Calculated properties

| crystal | symmetry | case | functional | result |
|---|---|---|---|---|
| Ti3ZnIn | C2/m | - | r2SCAN | volume 17.4 Å³/atom |
| orthorhombic Ca₂Cu₃Zn | Fmmm, no. 69 | - | r2SCAN | colour CIELAB (L*) 84; colour CIELAB (a*) -1; colour CIELAB (b*) 6; colour CIELAB (C*) 7 |
| orthorhombic MgBi | P2₁2₁2₁, no. 19 | - | r2SCAN+rVV10 | energy above hull 71 meV/atom; cohesive energy 2.37 eV/atom; density 6.52 g/cm³; formation energy with spin-orbit coupling -0.164 eV/atom |
| Sc5GeSe5 | C2/m | (001) surface, ending in half a plane of Se over ScSe | r2SCAN | surface energy 0.72 J/m2 |